{"compound": "CaYCuAl", "space_group": "F-43m", "method": "r2SCAN meta-GGA", "unit cell volume [Å³]": 369.8, "number of atoms in the cell": 16, "volume per atom [Å³]": 23.11}
{"compound": "Sr2NiTeO6", "space_group": "I4/m", "method": "r2SCAN meta-GGA", "remark": "not the ground state", "unit cell volume (Z = 2) [Å³]": 247.4}
{"compound": "Ga2As2Te5", "space_group": "P-3m1", "method": "rev-vdW-DF2", "unit cell volume (Z = 1) [Å³]": 264.9, "volume per atom [Å³]": 29.43}
{"compound": "BeCd2HgSe4", "space_group": "Pmm2", "method": "WC", "unit cell volume [Å³]": 200.4, "number of atoms in the cell": 8}
{"compound": "CaGeP2", "space_group": "I-42d", "method": "HSE06 hybrid DFT", "unit cell volume [Å³]": 369.8, "number of formula units Z": 4}
{"compound": "Tl2Si(BO3)2", "space_group": "R-3m", "method": "r2SCAN meta-GGA", "unit cell volume (hexagonal axes) [Å³]": 444.8, "number of formula units Z": 3}
{"compound": "SrPd2GaSi", "space_group": "P4/nmm", "method": "PET-MAD-S 1.6 (machine-learned potential)", "unit cell volume [Å³]": 192.0, "number of atoms in the cell": 10}
{"compound": "Hf4AsC2S", "space_group": "P-6m2", "method": "BEEF-vdW", "unit cell volume [Å³]": 123.6, "number of formula units Z": 1}
{"compound": "TaMo5", "space_group": "C2/m", "method": "r2SCAN meta-GGA", "unit cell volume (12 atoms) [Å³]": 191.6}
{"compound": "Al4P3As", "space_group": "R3m", "method": "DFT (PBEsol)", "unit cell volume (hexagonal axes) [Å³]": 505.3, "number of atoms in the cell": 24}
{"compound": "CaGaAsO", "space_group": "P63mc", "method": "HISS", "unit cell volume [Å³]": 150.6, "number of formula units Z": 2, "volume per atom [Å³]": 18.82}
{"compound": "Y6Ge3SeS2", "space_group": "C2/m", "method": "PET-OMAD-S (machine-learned potential)", "unit cell volume (Z = 2) [Å³]": 553.8, "volume per atom [Å³]": 23.07}
{"compound": "Heusler TiNi2Ga", "space_group": "Fm-3m", "method": "DFT (PBEsol)", "unit cell volume [Å³]": 196.0, "number of formula units Z": 4}
{"compound": "HfZr3S8", "space_group": "P-4m2", "method": "DFT (PBE)", "unit cell volume (12 atoms) [Å³]": 248.7}
{"compound": "NbTi3Si2Ge2", "space_group": "Pmmm", "method": "DFT (PBE)", "unit cell volume (Z = 1) [Å³]": 126.1}
{"compound": "SiSn", "space_group": "P63mc", "method": "SevenNet-l3i5 (machine-learned potential)", "unit cell volume (4 atoms) [Å³]": 112.9, "volume per atom [Å³]": 28.22}
{"compound": "NbLi7", "space_group": "Fm-3m", "method": "PET-OMat-S (machine-learned potential)", "unit cell volume (32 atoms) [Å³]": 603.0}
{"compound": "K2PdCd2Cl8", "space_group": "C2/m", "method": "PET-OMat-S (machine-learned potential)", "unit cell volume (26 atoms) [Å³]": 720.9, "volume per atom [Å³]": 27.73}
{"compound": "HfRu2In", "space_group": "P4/mmm", "method": "mBEEF", "unit cell volume [Å³]": 64.57, "number of formula units Z": 1, "volume per atom [Å³]": 16.14}
{"compound": "MgTiO3", "space_group": "I4/m", "method": "rigid-ion Morse (force field)", "unit cell volume [Å³]": 590.9, "number of formula units Z": 8}
{"compound": "BiSbSTe2", "space_group": "R3m", "method": "PET-MAD-S 1.6+D3(BJ) (machine-learned potential)", "unit cell volume (hexagonal axes, Z = 3) [Å³]": 457.9}
{"compound": "AuSe3", "space_group": "P-1", "method": "optB86b-vdW", "unit cell volume (8 atoms) [Å³]": 182.6}
{"compound": "K2TeSe2", "space_group": "Cmc21", "method": "r2SCAN+rVV10", "unit cell volume [Å³]": 626.0, "number of formula units Z": 4}
{"compound": "MnCo7", "space_group": "Fm-3m", "method": "r2SCAN+rVV10", "unit cell volume (32 atoms) [Å³]": 353.7}